DFT results

crystal & space group & functional & remark & result \\
\hline
Li2LaNpO2Te2 & P4mm & r2SCAN & - & unit cell volume 169.0 Å³; number of atoms in the cell 8 \\
awaruite (Ni$_3$Fe) & - & r2SCAN & - & cell volume V (Z = 1) 43.39 Å³ \\
Cd3Zn2S3Se2 & R3m & PET-MAD-S 1.6+D3(BJ) (machine-learned potential) & - & unit-cell volume (hexagonal axes, 30 atoms) 716.0 Å³; volume per atom 23.87 Å³ \\
Ru$_2$MgP$_2$ & I4/mmm & r2SCAN & - & unit cell volume (Z = 2) 147.8 Å³ \\
HgCd$_2$Mg$_2$Se$_5$ & R3m & PBEsol & - & cell volume V (hexagonal axes) 826.8 Å³; number of formula units Z 3 \\
ZrSe$_5$ & Cmcm & optB86b-vdW & - & cell volume V (24 atoms) 628.1 Å³ \\
15R-ZnS & - & MACE-MPA-0+D3(BJ) (machine-learned potential) & - & volume of the unit cell (hexagonal axes) 585.0 Å³; number of atoms in the cell 30; volume per atom 19.50 Å³ \\
V4C2SSe & P-6m2 & MACE-MPA-0 (machine-learned potential) & - & unit cell volume 91.61 Å³; number of formula units Z 1 \\
Ni$_3$Na$_4$F$_{12}$ & R$\bar{3}$ & r2SCAN+U & - & unit-cell volume (hexagonal axes, Z = 3) 677.2 Å³ \\
B2 AuY & Pm$\bar{3}$m & r2SCAN & - & volume of the conventional unit cell 46.17 Å³; number of atoms in the cell 2; volume per atom 23.08 Å³ \\
Am$_3$Rb$_2$O$_6$ & C2/m & r2SCAN & - & cell volume V 434.5 Å³; number of atoms in the cell 22 \\
Fe$_3$VN & P4/mmm & PBEsol & doubtful & cell volume 51.39 Å³; number of formula units Z 1; volume per atom 10.28 Å³ \\